Computed values

A-type lanthanum(III) oxide, Ti_La
functional: r²SCAN with HSE06 band edges
PL FWHM (300 K, hole capture, initial charge 0): 0.74 eV

strontium pyroniobate (010) deposited on hexagonal silicon nitride (10-10)
functional: r²SCAN+rVV10
work of separation: 1.71 J/m2
minimum distance across the interface d_min: 1.71 Å
interface dipole potential step ΔV: -2.87 eV